Task: estimate the r2SCAN result for orthorhombic AlPdCa (space group Pbcm, no. 57).
Answer: plasma frequency along the a axis 2.4 eV, plasma frequency along the b axis 5.0 eV and plasma energy along the c axis 3.6 eV

Q: What does PBEsol + SOC give for tetragonal Ga₂AuPtLa (space group P4/nmm, no. 129)?
A: The ω_p is 4.1 eV, the ⟨v_F²⟩^(1/2) is 0.47 ×10⁶ m/s, the Allen–Dynes logarithmically averaged phonon energy is 7.5 meV, the root-mean-square phonon energy ħω_2 weighted by electron–phonon coupling is 11 meV, the λ⟨ω²⟩ is 84 meV² and the phonon energy at which the cumulative electron-phonon coupling λ(ω) reaches half its total is 7.2 meV.

Task: estimate the r2SCAN result for hexagonal AlCu₃ (space group P6₃/mmc, no. 194).
Answer: ω_p 8.2 eV, ⟨v_F²⟩^(1/2) 1.01 ×10⁶ m/s, sum of the spin-up and spin-down DOS at the Fermi energy 0.31 per eV per atom, electron-phonon coupling strength 0.27, transport e-ph coupling strength (λ_tr) 0.27 and phonon energy ħω where cumulative λ_tr(ω) reaches λ_tr/2 18 meV

Task: estimate the PBEsol + SOC result for trigonal Sn₂Se₃ (tin sesquiselenide) (space group P3̄m1, no. 164).
Answer: ω_p 3.4 eV, ⟨v_F²⟩^(1/2) 0.56 ×10⁶ m/s, sum of the spin-up and spin-down DOS at the Fermi energy 0.35 per eV per atom, electron-phonon coupling strength 0.72, transport e-ph coupling strength (λ_tr) 0.72 and phonon energy ħω where cumulative λ_tr(ω) reaches λ_tr/2 8.7 meV

Task: estimate the PBEsol result for hexagonal Fe₆ZrGe₆ (space group P6/mmm, no. 191).
Answer: ħω_p for each spin channel 1.5 eV, DOS at E_F per spin channel 0.31 per eV per atom, electron-phonon coupling strength for carriers of either spin 0.54 and transport e-ph coupling strength for each spin direction 0.56

Q: What does r2SCAN give for LaPtSi2 (space group Cmcm)?
A: The ω_p is 4.6 eV, the ⟨v_F²⟩^(1/2) is 0.71 ×10⁶ m/s, the sum of the spin-up and spin-down DOS at the Fermi energy is 0.31 per eV per atom, the electron-phonon coupling strength is 0.36, the transport e-ph coupling strength (λ_tr) is 0.36 and the phonon energy ħω where cumulative λ_tr(ω) reaches λ_tr/2 is 21 meV.

Q: What does r2SCAN give for orthorhombic AlYGe (space group Cmcm, no. 63)?
A: The plasma frequency along the a axis is 4.8 eV, the plasma frequency along the b axis is 3.4 eV and the plasma energy along the c axis is 4.2 eV.

Q: What does PBEsol + SOC give for monoclinic WTa (space group Cm, no. 8)?
A: The ω_p is 6.7 eV, the ⟨v_F²⟩^(1/2) is 0.67 ×10⁶ m/s, the Allen–Dynes logarithmically averaged phonon energy is 17 meV, the root-mean-square phonon energy ħω_2 weighted by electron–phonon coupling is 18 meV, the λ⟨ω²⟩ is 100 meV² and the phonon energy at which the cumulative electron-phonon coupling λ(ω) reaches half its total is 18 meV.

Task: estimate the r2SCAN result for hexagonal PdNiP (space group P6̄2m, no. 189).
Answer: ω_p 4.0 eV, ⟨v_F²⟩^(1/2) 0.34 ×10⁶ m/s, Allen–Dynes logarithmically averaged phonon energy 13 meV, root-mean-square phonon energy ħω_2 weighted by electron–phonon coupling 19 meV, λ⟨ω²⟩ 220 meV² and phonon energy at which the cumulative electron-phonon coupling λ(ω) reaches half its total 12 meV

Q: What does r2SCAN give for tetragonal Pd₅Sc₄Y (space group P4/mmm, no. 123)?
A: The ω_p is 5.3 eV, the ⟨v_F²⟩^(1/2) is 0.62 ×10⁶ m/s, the sum of the spin-up and spin-down DOS at the Fermi energy is 0.53 per eV per atom, the electron-phonon coupling strength is 0.30, the transport e-ph coupling strength (λ_tr) is 0.35 and the phonon energy ħω where cumulative λ_tr(ω) reaches λ_tr/2 is 9.4 meV.